Simulation summary

Cu6IrO8 (C2/m) by r2SCAN meta-GGA -> volume of the unit cell (30 atoms) 316.2 Å³
Cs12PbHg11Sb12Se36 (Cm) by HSE06 hybrid DFT -> volume of the unit cell (Z = 2) 5044 Å³
BaMg2AgAl (I4mm, tetragonal) by DFT-LDA -> volume of the unit cell 251.8 Å³, number of atoms in the cell 10, volume per atom 25.18 Å³
Sc3NiGa3Ge2 (P-62m) by vdW-DF-cx -> volume of the unit cell 151.3 Å³, number of formula units Z 1, volume per atom 16.81 Å³
BaPdAgGa (R3m, rhombohedral) by r2SCAN meta-GGA -> volume of the unit cell (hexagonal axes, Z = 3) 301.1 Å³, volume per atom 25.09 Å³
NbVO5 (Cm, monoclinic) by DFT (PBEsol) -> volume of the unit cell (14 atoms) 181.6 Å³
FeB-type HfSi (Pnma, orthorhombic) by r²SCANh -> volume of the unit cell (Z = 4) 135.0 Å³, volume per atom 16.88 Å³
Na2HfWO6 (R-3, rhombohedral) by DFT-LDA -> volume of the unit cell (hexagonal axes, 30 atoms) 348.3 Å³, volume per atom 11.61 Å³
KLi2As (Pmmn, orthorhombic) by rSCAN -> volume of the unit cell 186.9 Å³, number of formula units Z 2
Pt3TeS3Se2 (P3m1) by r²SCAN+D3(BJ) -> volume of the unit cell 180.9 Å³, number of formula units Z 1
AuAgIn (R3m, rhombohedral) by r2SCAN meta-GGA -> volume of the unit cell (hexagonal axes) 175.3 Å³, number of formula units Z 3, volume per atom 19.48 Å³
In2AlNP2 (P3m1) by r2SCAN meta-GGA -> volume of the unit cell 122.5 Å³, number of formula units Z 1, volume per atom 20.42 Å³